{"compound": "tetragonal Mg₂B₂₄C(110) surface", "space_group": "P-4n2", "system": "top layer 2 B, then 2 B and 2 B, from the bulk band edges", "method": "HSE06", "surface ionization energy [eV]": 7.1}
{"compound": "monoclinic BaBi₂B₄O₁₀(001) surface", "space_group": "P2₁/c", "system": "top layer O, then BO₃, BiO, BaBi, O, B, 2 B, O, O, 2 O, 2 O, O, O, 2 B, B, O and BaBi₂O, from the bulk band edges", "method": "r²SCAN", "surface ionization energy [eV]": 5.8}